DFT results

| compound | symmetry | case | functional | remark | specific surface energy [J m⁻²] |
|---|---|---|---|---|---|
| cubic Laves phase HfW2 | - | (311) face | r2SCAN | - | 3.23 |
| rhombohedral BaTiH4 | R-3m | (11-20) face, 3.4 Å film | PBEsol | - | 0.36 |
| TbNbO4 | C2/c | (010) surface, ending in 2 O over Tb | r2SCAN | - | 0.84 |
| Heusler ScAg2In | - | (110) face, ScAg2In-terminated, with ScAg2In beneath | r2SCAN | - | 1.18 |
| V2MoRu | Fm-3m | (331) surface | r²SCAN+rVV10 | - | 3.62 |
| orthorhombic Cs3VO2S2 | Imm2 | (100) face, 16.3 Å film | HSE06 | doubtful: it includes the strain energy of another functional's geometry | 0.05 |
| orthorhombic Cd2HgSeTe2 | Cmc21 | (010) face, 7.8 Å film | HSE06 | - | 0.17 |
| orthorhombic LaPtGe2 | Immm | (010) face | r2SCAN | - | 1.15 |
| rhombohedral Cs2HfTe3O12 | R-3m | (10-11) face | r2SCAN | - | 1.10 |
| tetragonal YbGa2Al2 | I4/mmm | (101) face, terminated by a half-occupied layer of Yb, with Al beneath | r2SCAN | - | 0.98 |
| ScAl3Te6 | P-31c | (30-31) surface | r²SCAN+rVV10 | may be polar | 0.40 |
| cubic NbCu3Po4 | P-43m | (100) face | r²SCAN+rVV10 | - | 0.52 |
| chalcopyrite copper aluminum ditelluride | - | (102) face | r2SCAN | - | 0.45 |
| MoRuAl4 | Cmmm | (100) surface, 6.8 Å film | LDA | doubtful: it includes the strain energy of another functional's geometry | 1.84 |
| rhombohedral BiSbTeSe2 | R3m | (01-18) face | r²SCAN+rVV10 | - | 0.38 |
| trigonal HfTa2Te6 | P-31m | (0001) face | r²SCAN+rVV10 | - | 0.20 |